Task: estimate the r2SCAN result for Ag2La6O (P21/c).
Answer: volume 29.8 Å³/atom